r2SCAN meta-GGA predicts that La2Au5Al3 (space group Ibam) has a D(EF) of 0.55 per eV per atom.